| crystal | symmetry | theory | result |
|---|---|---|---|
| CrO(OH) (chromium(III) oxyhydroxide) | P212121 | r2SCAN+U+rVV10 | unit cell volume (16 atoms) 123.2 Å³ |
| HgZn2CdTe4 (mercury zinc cadmium telluride) | Pm | r2SCAN meta-GGA | unit cell volume 254.1 Å³; number of formula units Z 1 |
| half-Heusler yttrium platinum bismuth | - | GGA-PBEsol | unit cell volume (12 atoms) 293.9 Å³ |
| Co6MoSi6 (cobalt molybdenum silicide) | P6/mmm | GGA-PBE | unit cell volume (13 atoms) 151.1 Å³; volume per atom 11.63 Å³ |
| intermetallic Nb3Rh | Pm-3n | r2SCAN meta-GGA | unit cell volume 136.4 Å³; number of formula units Z 2 |
| In2NP | P3m1 | SevenNet-l3i5 (machine-learned potential) | unit cell volume (Z = 1) 82.51 Å³; volume per atom 20.63 Å³ |
| Sr2Pd6Ge (strontium palladium germanide) | Fm-3m | r2SCAN meta-GGA | unit cell volume (Z = 4) 686.9 Å³ |
| SnSTe | R3m | PBE+D3(BJ) | unit cell volume (hexagonal axes, 9 atoms) 226.9 Å³; volume per atom 25.21 Å³ |
| Ga2Al6P6BiSb | Cm | GFN1-xTB (tight binding) | unit cell volume (Z = 2) 756.8 Å³ |
| intermetallic PdAuAgSn2 | P3m1 | optB88-vdW | unit cell volume 106.1 Å³; number of atoms in the cell 5 |
| B2 cobalt monoaluminide | Pm-3m | rev-vdW-DF2 | unit cell volume 22.81 Å³; number of formula units Z 1 |
| Cs3TaS4 (cesium tantalum sulfide) | Pnma | r2SCANh | unit cell volume (32 atoms) 1174 Å³ |